With rSCAN, we obtain for the (010) surface of Mg2Cd2HgS5 (Cm) (4.1 Å film) a surface ionisation energy of 6.47 eV.